KAgF5 (C2/m) | r2SCAN | energy above the ground-state hull: 4 meV per atom | E_coh: 2.84 eV per atom | electronic density of states at the Fermi level N(E_F): 0.07 per eV per atom | unrenormalized Sommerfeld coefficient γ_0: 1.19 mJ/(mol K²) | theoretical density: 3.90 g/cc
MgHf2Zr3 (P4/mmm) | r2SCAN | energy above the ground-state hull: 51 meV per atom | E_coh: 5.22 eV per atom | electronic density of states at the Fermi level N(E_F): 1.05 per eV per atom | unrenormalized Sommerfeld coefficient γ_0: 14.76 mJ/(mol K²) | theoretical density: 7.88 g/cc | energy of formation including the spin-orbit interaction: 0.023 eV per atom
RuPd3In4 (P4/mmm) | r2SCAN | energy above the ground-state hull: 52 meV per atom | E_coh: 3.96 eV per atom | electronic density of states at the Fermi level N(E_F): 0.30 per eV per atom | unrenormalized Sommerfeld coefficient γ_0: 5.68 mJ/(mol K²) | theoretical density: 10.64 g/cc
Nb2Pd4Au3 (C2/m) | r2SCAN | energy above the ground-state hull: 16 meV per atom | E_coh: 4.72 eV per atom | electronic density of states at the Fermi level N(E_F): 0.34 per eV per atom | unrenormalized Sommerfeld coefficient γ_0: 7.20 mJ/(mol K²) | theoretical density: 13.81 g/cc | energy of formation including the spin-orbit interaction: -0.344 eV per atom